First-principles data

## cubic K2CsSb
HSE06 results
hole mass in HSE06, in the lightest direction: 1.04 mₑ
hole mass in HSE06, in the heaviest direction: 1.04 mₑ
least vertical distance from the holes' band to the next, near its edge, in HSE06: 0.00 eV
assured density-of-states mass of the holes in HSE06: 2.58 mₑ